Calculated properties

[r2SCAN] Cs2K4Mg2O5 (C2/m): quadrupole coupling size (Mg) = 31.7 MHz, highest NQR line (Mg) = 9.47 MHz
[r2SCAN] HfTiZn3 (Cmcm): quadrupole coupling size (Ti) = 13.2 MHz, highest NQR line (Ti) = 2.73 MHz
[r2SCAN] Na2ReF7 (C2/c): quadrupole coupling size (Re) = 854 MHz, highest NQR line (Re) = 244 MHz
[r2SCAN] SrMg2Au2In (P-3m1): quadrupole coupling size (Mg) = 7.47 MHz, highest NQR line (Mg) = 2.24 MHz